First-principles data

[PET-OMAD-S+D3(BJ) (machine-learned potential)] S2Zr (space group R-3m, No. 166): lowest optical phonon at the zone centre (negative if imaginary) = 164.6 cm⁻¹
[DFT-PBEsol] Fe2MnNi (space group P4/mmm, No. 123), at p = 2.5 GPa (remark: doubtful): lowest optical phonon at the zone centre (negative if imaginary) = 191.5 cm⁻¹
[EAM (force field)] CoFe2NiPt2 (space group P4mm, No. 99): lowest optical phonon at the zone centre (negative if imaginary) = 67.02 cm⁻¹
[DFT-PBEsol] HgMg2O5Zn2 (space group R3m, No. 160): lowest optical phonon at the zone centre (negative if imaginary) = 22.50 cm⁻¹
[DFT-HSE06] BrCaNSr (space group R-3m, No. 166): lowest optical phonon at the zone centre (negative if imaginary) = 49.73 cm⁻¹
[DFT-r2SCAN] CuInSnS4 (space group I-4): lowest optical phonon at the zone centre (negative if imaginary) = 79.92 cm⁻¹
[PET-OMat-S (machine-learned potential)] Co3Pt2Rh (space group P2/m, No. 10): lowest optical phonon at the zone centre (negative if imaginary) = 67.92 cm⁻¹
[PET-OMAD-S (machine-learned potential)] Al3As2InSb2 (space group R3m, No. 160), at p = 6 GPa: lowest optical phonon at the zone centre (negative if imaginary) = 30.32 cm⁻¹
[DFT-r2SCAN] 15R-SZn (space group R3m, No. 160): lowest optical phonon at the zone centre (negative if imaginary) = 49.55 cm⁻¹, mean electronic relative permittivity = 5.391, long-wavelength refractive index (mean over directions) = 2.322, birefringence (extraordinary less ordinary index) = 0.019 [lab value: SZn (phase not stated): electronic permittivity = 5.07 (300 K), refractive index = 2.36 (Ag-activated scintillator); SZn (wurtzite, P63mc): size of the birefringence = 0.004 (single crystal, at 1400 nm)]
[DFT-PBEsol] Sr2GeAl7 (space group P-4m2) (remark: doubtful: the k-mesh, or the interpolation on it, may be too coarse): lowest optical phonon at the zone centre (negative if imaginary) = 28.56 cm⁻¹
[DFT-r2SCAN] AlBGa2Sb4 (space group P3m1, No. 156): lowest optical phonon at the zone centre (negative if imaginary) = 40.12 cm⁻¹
[DFT (LDA)] Zn2SSe (space group P-4m2): lowest optical phonon at the zone centre (negative if imaginary) = 56.62 cm⁻¹
[DFT-PBEsol] orthorhombic LaO3Y: lowest optical phonon at the zone centre (negative if imaginary) = 61.69 cm⁻¹, mean electronic relative permittivity = 4.654, long-wavelength refractive index (mean over directions) = 2.157
[DFT-r2SCAN] RbCdBiBr3Cl3 (space group P1): lowest optical phonon at the zone centre (negative if imaginary) = 28.15 cm⁻¹, mean electronic relative permittivity = 3.137, long-wavelength refractive index (mean over directions) = 1.771
[SevenNet-0+D3(BJ) (machine-learned potential)] BaHfO8Sb2 (space group C2/m, No. 12): lowest optical phonon at the zone centre (negative if imaginary) = -30.37 cm⁻¹
[DFT-r2SCAN] NbO4Ti (space group I-4m2, No. 119), +1% uniaxial deformation along [001]: lowest optical phonon at the zone centre (negative if imaginary) = 82.70 cm⁻¹
[DFT-PBEsol] CsBaH3 (space group Pm-3m): lowest optical phonon at the zone centre (negative if imaginary) = -266.7 cm⁻¹
[MACE-MPA-0 (machine-learned potential)] Ga2SbS4 (space group I4/m), +2.4% biaxial strain in the (001) plane: lowest optical phonon at the zone centre (negative if imaginary) = -58.79 cm⁻¹
[DFT-PBEsol] AgCo3NbNi (space group R3m, No. 160), biaxially strained by +0.75% in the (0001) plane: lowest optical phonon at the zone centre (negative if imaginary) = 128.0 cm⁻¹
[r²SCAN+D3(BJ)] Ge2S4Se6Sn3 (space group P3m1, No. 156): lowest optical phonon at the zone centre (negative if imaginary) = 13.49 cm⁻¹
[DFT-r2SCAN] LuO3 (space group Cmcm, No. 63), (001) plane strained biaxially by +2%, remaining dimensions unchanged: lowest optical phonon at the zone centre (negative if imaginary) = -261.5 cm⁻¹
[DFT-HSE06] FeCo2PdN (space group P4/mmm), +3.38% shear strain between [110] and [001]: lowest optical phonon at the zone centre (negative if imaginary) = 151.7 cm⁻¹
[MACE-MPA-0 (machine-learned potential)] B2 AlCo (space group Pm-3m, No. 221), biaxially strained by +1% in the (111) plane: lowest optical phonon at the zone centre (negative if imaginary) = 270.6 cm⁻¹
[DFT-r2SCAN] Pt4Sb (space group I4/m, No. 87): lowest optical phonon at the zone centre (negative if imaginary) = 63.42 cm⁻¹